DFT results

formula, space group, case, theory, result
LaLi3As2, "P-3m1, #164", -, r²SCAN, effective hole mass parallel to the ab plane 1.2 m0; hole effective mass along c 0.25 m0
CuS3O9, "Cc, #9", -, r²SCAN, shear modulus of elasticity 12.2 GPa; elastic modulus (E) 33.0 GPa; Poisson's ratio 0.35; crystal density 2.85 g cm⁻³; bulk modulus B 35.8 GPa; A^U 2.4
Hf2Rh, Fd-3m, -, r²SCAN, "free-carrier plasma frequency 2.19 eV; v_F,rms 2.20 ×10⁵ m/s; ρ_0λ product 23.6 ×10⁻¹⁶ Ω m²"
CuBaSi(110) slab, "P2_13, #198", terminated by a half-occupied layer of Ba over CuBaSi, r²SCAN, surface energy per unit area 0.72 J/m²
GaScMgCl6, "P-31c, #163", -, r2SCAN+rVV10, ΔE_hull 49 meV/atom; cohesive energy per atom 3.90 eV atom⁻¹; crystal density 2.54 g cm⁻³
GaSiO3, "P-31m, #162", -, r2SCAN0, calculated electronic band gap 6.39 eV
GaAlSb2, P-4m2, -, G0W0 from r2SCAN, one-shot GW band gap 1.26 eV
LuB12(210) slab, "Fm-3m, #225", -, r2SCAN+rVV10, surface energy per unit area 3.17 J/m²
Pt3Ge2(001) with a Pd(111) overlayer, -, -, r2SCAN+rVV10, work of separation (WoS) 2.94 J/m²; smallest cross-interface atomic separation 2.32 Å; ΔΦ (Pd relative to Pt3Ge2) 0.407 eV
CrScCa2O6, "P2_1/c, #14", -, r2SCAN+U, C11 267 GPa; C12 131 GPa; C13 115 GPa; C22 278 GPa; C23 108 GPa; C33 282 GPa
Sn5AgCa2, "I-42m, #121", -, r²SCAN, reflectance at 450 nm 71 %; reflectance at 550 nm 73 %; reflectance at 633 nm 73 %; reflectance at 650 nm 73 %
Ba2Mg0.75Zn0.25TeO6, "Fm-3m, #225", random mixed crystal, r²SCAN, ΔE_mix -0.2 meV/atom; interaction parameter of mixing Ω_mix -0.010 eV per shared site; crystal density 6.56 g cm⁻³; excess volume relative to Vegard's law 0.0 %
BiZnCs(001) slab, "P4/nmm, #129", -, r2SCAN+rVV10, surface energy per unit area 0.15 J/m²
GeSe(100) grown on hexagonal CdSe(11-20), -, -, r2SCAN+rVV10 with HSE06 band edges, valence band offset E_v(GeSe) − E_v(CdSe) 1.04 eV; conduction band offset E_c(GeSe) − E_c(CdSe) 0.92 eV
Pt6Rh5Ru, "Immm, #71", -, r²SCAN, EFG tensor eigenvalue V_zz for Ru 0.92 ×10²¹ V/m²; asymmetry parameter of the electric field gradient at Ru 0.81; magnitude of C_Q(Ru) 10.2 MHz; highest zero-field quadrupole resonance frequency of the Ru nuclei 2.79 MHz
Cu3Ba2O4Cl2, "I4/mmm, #139", -, B3LYP, calculated electronic band gap 1.92 eV